| compound | space group | theory | result |
|---|---|---|---|
| Tl3AsTeS2 | P212121 | HSE06+D3 | cell volume V 775.6 Å³; number of atoms in the cell 28 |
| zinc-blende SiGe | - | vdW-DF-cx | unit cell volume 176.3 Å³; number of formula units Z 4; volume per atom 22.04 Å³ |
| Hf3N2 | R3m | CHGNet 0.3.0 (machine-learned potential) | unit-cell volume (hexagonal axes, Z = 3) 211.0 Å³ |
| GaZn3Sr3 | C2/m | DFT-r2SCAN | cell volume (Z = 4) 779.8 Å³ |
| TaSiC2 | R3m | PET-OMAD-S (machine-learned potential) | cell volume (hexagonal axes) 146.4 Å³; number of atoms in the cell 12 |
| AlAu2Y | Fm-3m | TM | volume of the conventional unit cell (16 atoms) 307.3 Å³ |
| Ir2Pt | P-3m1 | SCAN+rVV10 | unit-cell volume (3 atoms) 41.85 Å³; volume per atom 13.95 Å³ |
| SnSr3S4 | R3m | DFT-r2SCAN | volume of the unit cell (hexagonal axes, Z = 3) 659.5 Å³ |